Calculated properties

r²SCAN+rVV10 predicts that GaP3N6 (space group P21) has a density of 3.79 g/cm³ and a cohesive energy of 4.77 eV/atom.
r²SCAN+rVV10 gives orthorhombic dinickel trisulfide (space group No. 31) a density of 4.76 g/cm³ and a cohesive energy of 4.24 eV/atom.
r²SCAN+rVV10 gives Ti0.61Zn0.39Ox glass (remark: a learned potential made the glass) a density of 4.517 g/cm³, a Young's modulus of 111.441 GPa, a mean coordination of the cations of 5.212, a mean bond length of 1.960 Å and a formation energy of -2.794 eV/atom.
r²SCAN+U predicts that tetragonal copper thorium oxide (Cu2ThO4) (space group No. 88) has a density of 8.42 g/cm³ and an energy above competing phases of 71 meV/atom.
r2SCAN meta-GGA gives rhombohedral dichromium trisulfide a density of 3.86 g/cm³, an energy above competing phases of -53 meV/atom and a cohesive energy of 4.20 eV/atom. Experimentally, it has a density of 3.77 g/cm³ (rhombohedral). Experimentally, Cr2S3 (phase not stated) has a cohesive energy of 4.05 eV per atom (heats of formation).
r²SCAN+rVV10 gives Ge–Sb–Te–S glass (25 at.% Ge, 5 at.% Sb, 53 at.% Te and 17 at.% S) (remark: a learned potential made the glass) a density of 4.940 g/cm³, a Young's modulus of 20.8 GPa, a mean coordination of 2.60, a mean bond length of 2.589 Å and a formation energy of -0.0278 eV/atom.
r2SCAN meta-GGA gives tetragonal strontium calcium rhodium germanide (SrCaRh2Ge2) (space group No. 99) a density of 6.079 g/cm³, a mean distance to the nearest neighbour of 2.703 Å, a lattice constant a of 4.202 Å, a lattice constant c of 7.406 Å and a mean distance from the Sr site to its 18 nearest neighbours of 3.673 Å.
r2SCAN meta-GGA predicts that V6CrGe (space group Pm-3) (+2.4% uniaxial strain along [001]) has a density of 6.774 g/cm³, a mean distance to the nearest neighbour of 2.371 Å, a shortest distance from V to its first shell of neighbours of 2.259 Å, a longest distance from V to its first shell of neighbours of 2.926 Å and a mean transverse strain of -0.619 %.
r2SCAN meta-GGA predicts that cubic Zr4BN3 (space group No. 221) has a density of 6.867 g/cm³, a mean distance to the nearest neighbour of 2.329 Å, a lattice constant a of 4.657 Å and a mean distance from the Zr site to its 6 nearest neighbours of 2.329 Å.
r2SCAN meta-GGA gives tetragonal Cr-Mg compound CrMg3 (space group No. 139) a density of 2.510 g/cm³, a mean distance to the nearest neighbour of 3.042 Å, a lattice constant a of 4.431 Å, a lattice constant c of 16.84 Å and a mean distance from the Mg site to its 12 nearest neighbours of 3.081 Å.
a learned potential predicts that amorphous As28S72 has a density of 2.684 g/cm³, a number density of 36.686 atoms/nm³ and a mean coordination of 2.277.
r²SCAN+rVV10 predicts that monoclinic barium calcium arsenide (Ba2CaAs2) (space group No. 14) has a density of 4.39 g/cm³, an energy above competing phases of 4 meV/atom and a cohesive energy of 3.94 eV/atom.